We ran HSE06 on In on Zn's site next to Mg on Zn's site in wurtzite ZnO [P63mc] and found that its M_tot (q = +1) is 0 μ_B.

We ran HSE06 on a complex of a W vacancy defect and a P atom occupying a Se lattice site (Vac_W–P_Se) in 2H-tungsten(IV) selenide (remark: P_Se–v_W(+1) can rearrange into a lower defect; P_Se–v_W can rearrange into a lower defect; another spin is within 0.1 eV) and found that its M_tot (q = +1) is 0 μ_B.

When a complex of P on a lattice site and Bi on a lattice site (P_Ge–Bi_Ge) in Ge (germanium) is calculated with HSE06, the M_tot (q = +2) is 0 μ_B and the M_tot (q = 0) is 0 μ_B.

We ran HSE06 on C on As's site next to Ga on As's site in zinc-blende GaAs [F-43m] (remark: another spin is within 0.1 eV) and found that its M_tot (q = +1) is 0 μ_B.